We ran DFT (PBEsol) on Zn₂Si₂P₃As in C2 and found that its unit cell volume is 308.9 Å³ and its number of formula units Z is 2.
We ran PET-MAD-S 1.6 (machine-learned potential) on Na2BeGeSe2S2 in C2 and found that its unit cell volume is 357.8 Å³ and its number of formula units Z is 2.